Calculated properties

DFT (r2SCAN) run on Y2Cr4Zn3C3 (space group C2/c) finished: electric field gradient Vzz at Y = 4.44 ×10²¹ V/m², electric field gradient asymmetry η at the yttrium nucleus = 0.62
r2SCAN+U run on NiSnTeO6 (space group P-31c) finished: electric field gradient Vzz at Te = 4.23 ×10²¹ V/m², electric field gradient asymmetry η at the tellurium nucleus = 0.00, electric field gradient Vzz at O = -12.1 ×10²¹ V/m², electric field gradient asymmetry η at the oxygen nucleus = 0.69, absolute value of the nuclear quadrupole coupling constant of oxygen = 7.46 MHz, highest pure quadrupole resonance frequency of oxygen = 2.08 MHz